Hf2Hg in I4/mmm, no. 139 by r²SCAN => magnetic moment 0.00 μB/formula unit
AgSiAs in R3m, no. 160 by r²SCAN => magnetic moment 0.00 μB/formula unit
8H-Ba2CrTaO6 by r²SCAN+U => magnetic moment 0.00 μB/formula unit
CsYbP2O7 in P21/c by r²SCAN => magnetic moment 1.00 μB/formula unit
SrEuNb2O6 in Fm-3m by r²SCAN => magnetic moment 6.96 μB/formula unit
VTe in Cmcm, no. 63 by vdW-DF-cx => magnetic moment 0.00 μB/formula unit
MnZn3Se4 in P-43m by DFT-LDA (remark: other calculations of this phase find no net moment) => magnetic moment 5.00 μB/formula unit
Y2O2BrCl in Pmma, no. 51 by GGA-PBE => magnetic moment 0.00 μB/formula unit
EuRh2As2 in I4/mmm, no. 139 by r²SCAN => magnetic moment 0.00 μB/formula unit
Ra2BaI3F3 in P4/nmm, no. 129 by r²SCAN => magnetic moment 0.00 μB/formula unit
TiTaC in P3m1, no. 156 by r²SCAN (remark: the magnetic order is undecided) => magnetic moment 0.50 μB/formula unit
CrMnGaC in P-3m1 by r²SCAN => magnetic moment 0.00 μB/formula unit